Calculated properties

At the r²SCAN level, BaNb2O6 in C2/m (at T = 600 K) shows a median vg (heat carriers, lowest-κ direction) of 1.6 km/s and a median lifetime of heat-carrying phonons along the direction of lowest thermal conductivity of 3.2 ps.

According to r2SCAN + SOC, positive charge carriers (holes) in In2TiO5 in Cmcm has a maximum S²σ/τ at 300 K of 16 ×10¹⁰ W/(m K² s), a maximum S²σ/τ at 600 K of 28 ×10¹⁰ W/(m K² s) and a maximum S²σ/τ at 900 K of 35 ×10¹⁰ W/(m K² s).

At the r²SCAN level, a (210)-oriented YIrSn surface in Pnma (top layer Ir, then Y) shows a WF of 3.79 eV.

At the PBEsol level, CuInS2 in Aem2 (remark: doubtful: it relaxed to a cell whose proportions differ from the given one's by over 8%) shows an E − E(I-42d ordering) of 30.79 meV atom⁻¹.